Computed values

Compound; Space group; Case; Theory; Remark; Result
CaIrGe2Si; I4mm; -; DFT-r2SCAN; -; "magnitude of e²qQ/h at the Ge site 72.3 MHz; max. NQR freq. (Ge) 12.0 MHz; electric field gradient Vzz at Si -4.80 ×10²¹ V/m²; asymmetry parameter of the electric field gradient at Si 0.00"
SnGeO3; P21/m; -; HSE06+BSE; -; "exciton binding energy (lowest direct state) 0.613 eV; lowest dipole-allowed exciton energy 2.283 eV"
Y3Ag; Immm; -; DFT-r2SCAN; -; "spectral width of the hyperbolic regime 0.00 eV; average interband ε₂ between 800 and 2500 nm 31"
Au3Ni4In2; C2/m; +1% biaxial strain in the (001) plane; PET-OMAD-S (machine-learned potential); -; mean atomic volume 14.6 Å³/atom
Nb3Al3C; Fd-3m; -; DFT-r2SCAN; -; median phonon energy weighted by contribution to the resistivity at 77 K 19 meV
Fe2B3; P63/mmc; -; DFT-r2SCAN; -; "ε2 at 0.5 eV excluding the intraband (Drude) term 39; ε2 at 0.75 eV excluding the intraband (Drude) term 23; ε2 at 1 eV excluding the intraband (Drude) term 15; ε2 at 1.25 eV excluding the intraband (Drude) term 17; ε2 at 1.5 eV excluding the intraband (Drude) term 16; ε2 at 2 eV excluding the intraband (Drude) term 23"
Sr2CdSeO6; Fm-3m; -; DFT-PBEsol; -; average electron effective mass 0.21 m_0
NiPt2; C2/m; -; DFT-r2SCAN; -; "ħω_p 4.64 eV; rms band velocity at the Fermi level 3.93 ×10⁵ m/s; resistivity–mean free path product (ρλ) 10.4 ×10⁻¹⁶ Ω m²; minimum unscreened plasma frequency 2.85 eV; highest plasma frequency ωp in any direction 6.39 eV; resistivity × MFP along the best axis 5.99 ×10⁻¹⁶ Ω m²"
In(101) on CeO2(111) (fluorite structure); -; -; r²SCAN+rVV10; this method failed a lab check: a work of adhesion's change between two substrates; "interface separation energy 0.92 J/m²; work of adhesion (capped at twice the metal surface energy) 0.92 J/m²; Young's contact angle 39 °"
HfZrP2S2; Imm2; -; DFT-r2SCAN; -; "bare intraband plasma frequency ħω_p 1.81 eV; minimum principal-axis bare plasma energy ħω_p,min 0.81 eV; lowest volume plasmon energy Ep 20.45 eV; fraction of incident sunlight absorbed by an opaque specimen 62 %; light transmittance τv of a 10 nm layer 43 %; spectral width of the hyperbolic regime 0.30 eV"
Au3Ga2Bi2; C2/m; -; DFT-r2SCAN; -; calculated electronic band gap Eg with SOC included 0.00 eV
Ruddlesden–Popper Sr4Ru3O10; Cmce; -; DFT-r2SCAN; -; modulus of rigidity (G) 67 GPa
CuScSnTe3; Cmcm; -; r²SCAN+rVV10; -; "energy above the convex hull 46 meV per atom; atomization energy per atom 3.89 eV per atom; volumetric mass density 6.44 g/cm3; E_form (SOC) -0.657 eV per atom"
BiSbTe3; P2/m; -; HSE06 + SOC; -; "Seebeck coefficient S of the undoped material at 300 K along the principal axis of lowest conductivity 295 uV/K; Seebeck coefficient S of the undoped material at 600 K along the principal axis of lowest conductivity 246 uV/K; Seebeck coefficient S of the undoped material at 900 K along the principal axis of lowest conductivity 206 uV/K"
junction between AlGaAs (Al fraction 0.5) and InGaP (In fraction 0.1875) grown on GaAs(110); -; -; HSE06 + SOC; -; "CBO (In0.1875Ga0.8125P relative to Al0.5Ga0.5As) -0.138 eV; VBO (Al0.5Ga0.5As relative to In0.1875Ga0.8125P) 0.107 eV; calculated Eg(Al0.5Ga0.5As) 1.943 eV; calculated Eg(In0.1875Ga0.8125P) 1.911 eV"
Y4Sb2AsS; P2/m; -; r²SCAN+rVV10; -; formation enthalpy -1.72 eV per atom
CuIn3P2Te2; P-4m2; Mg on Cu's site; DFT-HSE06; -; "ε(+/0) − Ev 0.80 eV; Ec − ε(+/0) 0.00 eV"
C8H12FeK2N12; R-3; -; DFT-HSE06; -; "calculated smallest valence-to-conduction band separation at the same k-point 5.74 eV; calculated electronic band gap Eg with SOC included 5.72 eV"
SrEuTcH6; F-43m; -; DFT-r2SCAN; -; "energy above the convex hull 0.0 meV per atom; atomization energy per atom 3.24 eV per atom; volumetric mass density 5.30 g/cm3"
Cu2AlBS4; I-4; ε_biax = -0.8% in the (001) plane; DFT-PBEsol; -; frequency of the lowest Γ-point optical mode (negative values denote imaginary frequencies) 91.25 cm⁻¹
YMo16O44; P1; neutral O vacancy, site 1a at 0.0 0.53 0.75, O-rich; r²SCAN+U; Another defect let the crystal relax to a form that is 6 meV per atom lower, so the crystal is unstable at 0 K, and these numbers are for the undistorted form; ΔM_tot 6 μB
TlSr2BiO5; Immm; -; DFT-PBEsol; -; average electron effective mass 1.45 m_0
zinc-blende aluminum arsenide; F-43m; O_As–Te_As center; DFT-HSE06; the host may rearrange around O_As–Te_As(0); Eb for (O_As–Te_As) (q = 0) formed from O_As (q = -1) + Te_As (q = +1) (> 0 is attractive) 0.87 eV
WSi2(110)/K2PdCl6(111); -; -; r²SCAN+rVV10; -; "shortest distance across the interface 2.37 Å; interface dipole potential step ΔV -1.79 eV"